Computed values

According to r2SCAN with HSE06 band edges, a Zr substitutional on Y in YBS3O12 (C2/c, #15) has a transition level ε(0/+) measured from the VBM of 4.55 eV, a transition level ε(0/+) measured down from the CBM of 3.01 eV and a transition level ε(-/0) measured from the VBM of 7.41 eV.
At the HSE06 hybrid DFT level, a La substitutional on Ba in BaSr2O3 (P-3m1, #164) (remark: further charges may be stable) shows a transition level ε(0/+) measured from the VBM of 4.14 eV and a transition level ε(0/+) measured down from the CBM of 0.01 eV.
According to HSE06 hybrid DFT, interstitial H in La2ZnPdO6 (P21/c) has a transition level ε(0/+) measured from the VBM of 2.07 eV, a transition level ε(0/+) measured down from the CBM of 0.86 eV, a transition level ε(-/0) measured from the VBM of 2.58 eV and a transition level ε(-/0) measured down from the CBM of 0.36 eV.
At the HSE06 hybrid DFT level, Dy on Cu's site in CuNb13O33 (C2/m) (remark: further charges may be stable; By its imaginary polar vibration the perfect crystal would distort at 0 K, and these numbers are for the undistorted form; 4f levels left out) shows a transition level ε(+/2+) measured from the VBM of 1.97 eV, a transition level ε(+/2+) measured down from the CBM of 0.00 eV, a transition level ε(0/+) measured from the VBM of 1.97 eV and a transition level ε(0/+) measured down from the CBM of 0.00 eV.
According to HSE06 hybrid DFT, a native Ba interstitial in Ba2Si (Pnma, #62) (remark: further charges may be stable) has a transition level ε(+/2+) measured from the VBM of 0.29 eV, a transition level ε(+/2+) measured down from the CBM of 0.01 eV, a transition level ε(0/+) measured from the VBM of 0.30 eV and a transition level ε(0/+) measured down from the CBM of 0.00 eV.
According to HSE06 hybrid DFT, O vacancy in Ba5P2O2 (Ima2) (site 4a at 0 0 0.4) has a transition level ε(+/2+) measured from the VBM of 0.52 eV, a transition level ε(+/2+) measured down from the CBM of 1.35 eV, a transition level ε(0/+) measured from the VBM of 1.56 eV, a transition level ε(0/+) measured down from the CBM of 0.31 eV, a transition level ε(-/0) measured from the VBM of 1.76 eV and a transition level ε(-/0) measured down from the CBM of 0.10 eV.
According to HSE06 hybrid DFT, H at an interstitial site in HgCd2SeS2 (Cmc21, #36) has a transition level ε(0/+) measured from the VBM of 1.38 eV and a transition level ε(0/+) measured down from the CBM of 0.01 eV.
According to HSE06 hybrid DFT, a Mg substitutional on Cu in CuGa3As2Se2 (P-4m2, #115) has a transition level ε(0/+) measured from the VBM of 0.97 eV and a transition level ε(0/+) measured down from the CBM of 0.00 eV.
According to PBE0, a P substitutional on Si in hafnon (HfSiO4) (remark: some electrons of P_Si(-3) may be the host's own; some electrons of P_Si(-5) may be the host's own; P_Si(-5) may not be converged) has a transition level ε(5-/3-) measured from the VBM of 7.28 eV.
At the DD-RSH-CAM level, Nb on Ti's site in Ag2Ti4O9 (C2/m) (site 4i at 0.39 0 0.14) (remark: further charges may be stable) shows a transition level ε(0/+) measured from the VBM of 2.82 eV.
According to r2SCAN with HSE06 band edges, a Te vacancy in Ta2O3(TeO3)2 (P21/c, #14) (at (0.13, 0.64, 0.82) on a 4e lattice site) has a transition level ε(+/2+) measured from the VBM of 0.91 eV, a transition level ε(+/2+) measured down from the CBM of 3.76 eV, a transition level ε(0/+) measured from the VBM of 1.61 eV, a transition level ε(0/+) measured down from the CBM of 3.06 eV, a transition level ε(4-/0) measured from the VBM of 2.24 eV and a transition level ε(4-/0) measured down from the CBM of 2.43 eV.
At the HSE06 hybrid DFT level, a native Rh interstitial in ZnRh2Se4 (Fd-3m, #227) shows a transition level ε(+/2+) measured from the VBM of 0.17 eV, a transition level ε(+/2+) measured down from the CBM of 1.16 eV, a transition level ε(0/+) measured from the VBM of 0.78 eV and a transition level ε(0/+) measured down from the CBM of 0.55 eV.
According to HSE06 hybrid DFT, a native Al interstitial in GaAl3P4 (P-43m, #215) (remark: further charges may be stable) has a transition level ε(0/+) measured from the VBM of 2.15 eV and a transition level ε(0/+) measured down from the CBM of 0.16 eV.
At the r2SCAN+rVV10 with HSE06 band edges level, a Tl vacancy in C6H3Cl2OTl (P21/c, #14) (remark: further charges may be stable) shows a transition level ε(-/0) measured from the VBM of 1.20 eV and a transition level ε(-/0) measured down from the CBM of 2.59 eV.
At the HSE06 hybrid DFT level, a Cd vacancy complexed with a Ga substitutional on Cd in zinc-blende CdTe shows a transition level ε(-/+) measured from the VBM of 0.33 eV and a transition level ε(-/+) measured down from the CBM of 1.18 eV.
According to HSE06 hybrid DFT, a N substitutional on O in rhombohedral perovskite LaAlO3 (remark: further charges may be stable) has a transition level ε(2+/3+) measured from the VBM of 1.26 eV, a transition level ε(2+/3+) measured down from the CBM of 4.17 eV, a transition level ε(0/2+) measured from the VBM of 1.35 eV, a transition level ε(0/2+) measured down from the CBM of 4.07 eV, a transition level ε(-/0) measured from the VBM of 1.95 eV and a transition level ε(-/0) measured down from the CBM of 3.47 eV.